DFT (r2SCAN) gives Hg2Zn2Se3Te (C2) a mean electron mass of 0.04 m_e.
DFT (PBEsol) predicts that monoclinic Mg4Ca2TeS5 (C2/m) (remark: doubtful) has a mean electron mass of 0.45 m_e.
DFT (r2SCAN) predicts that Na4Al3Si3O12Cl (P-43n) has a mean electron mass of 0.51 m_e.
DFT (r2SCAN) gives triclinic N2H7Zn4P3O12 (P-1) a mean electron mass of 0.50 m_e.